First-principles data

We ran r²SCAN on Ti$_{3}$PtC$_{2}$ (space group No. 194) and found that its conventional cell volume is 145.6 Å³, its number of formula units Z is 2 and its volume per atom is 12.13 Å³.
When Ca$_{2}$H$_{3}$Br (space group No. 164) is calculated with r²SCAN, the volume of the conventional unit cell is 90.32 Å³ and the number of atoms in the cell is 6.
We ran r²SCAN on InGaSe$_{2}$ (space group No. 8) and found that its unit cell volume is 439.8 Å³ and its number of formula units Z is 4.
When Pt3Ni2Ag (space group P4/mmm) is calculated with LDA (remark: doubtful), the unit-cell volume (6 atoms) is 80.86 Å³.
We ran r²SCAN on Cr2PoTe2 (space group C2/c) and found that its cell volume (40 atoms) is 1063 Å³.
When CsRbNa$_{2}$S$_{2}$ (space group No. 99) is calculated with LDA, the unit cell volume (6 atoms) is 160.4 Å³.
We ran MACE-MPA-0 (machine-learned potential) on Rh3Pt6ZnCd2 (space group C2/m) and found that its unit cell volume (Z = 2) is 372.4 Å³.
We ran r²SCAN on Mn$_{3}$Co$_{4}$Ge$_{6}$ (space group No. 35) and found that its conventional cell volume is 344.8 Å³, its number of formula units Z is 2 and its volume per atom is 13.26 Å³.
When SrCa$_{2}$Ga$_{6}$ (space group No. 191) is calculated with r²SCAN, the unit cell volume (9 atoms) is 214.9 Å³.
We ran r²SCAN on LaAc(AsO$_{4}$)$_{2}$ (space group No. 119) and found that its conventional cell volume (24 atoms) is 373.2 Å³ and its volume per atom is 15.55 Å³.
When Hg$_{3}$Cd$_{2}$Te$_{5}$ (space group No. 166) is calculated with GGA-PBEsol, the unit-cell volume (hexagonal axes, 30 atoms) is 815.1 Å³.
We ran r²SCAN on NaICl$_{2}$ (space group No. 15) and found that its volume of the conventional unit cell (16 atoms) is 488.6 Å³.
We ran GGA-PBE on CsCl-type HfOs and found that its cell volume V is 34.51 Å³ and its number of atoms in the cell is 2.
When La2VN3 (space group Immm) is calculated with r²SCAN, the unit cell volume (12 atoms) is 183.6 Å³.
We ran PET-OMat-S (machine-learned potential) on Cd$_{3}$N (space group No. 187) and found that its volume of the conventional unit cell is 75.27 Å³, its number of atoms in the cell is 4 and its volume per atom is 18.82 Å³.
When Mn3FeCo4 (space group P4/mmm) is calculated with OFR2, the cell volume V (8 atoms) is 90.00 Å³.
When Te$_{2}$MoS$_{9}$ (space group No. 65) is calculated with PET-MAD-S 1.6 (machine-learned potential), the unit cell volume (24 atoms) is 671.3 Å³.
We ran r²SCAN on RbBeSb (space group No. 187) and found that its unit cell volume is 89.40 Å³ and its number of atoms in the cell is 3.
When LaAuSe$_{2}$ (space group No. 58) is calculated with GGA-PBEsol, the cell volume (Z = 2) is 218.0 Å³.
We ran GGA-PBEsol on BaLu$_{2}$Ti (space group No. 187) and found that its unit cell volume (Z = 1) is 113.4 Å³.
We ran r²SCAN on Ruddlesden-Popper SrLa$_{2}$Al$_{2}$O$_{7}$ and found that its unit-cell volume is 289.7 Å³ and its number of formula units Z is 2.
We ran GGA-PBEsol on Sc3BiO7 (space group Cmcm) and found that its cell volume is 526.0 Å³, its number of atoms in the cell is 44 and its volume per atom is 11.95 Å³.
When SrPtO$_{3}$ (space group No. 63) is calculated with MACE-MPA-0 (machine-learned potential), the unit cell volume (20 atoms) is 256.9 Å³.
When Ti$_{2}$NbAl$_{5}$ (space group No. 139) is calculated with r²SCAN, the unit cell volume (Z = 2) is 253.5 Å³.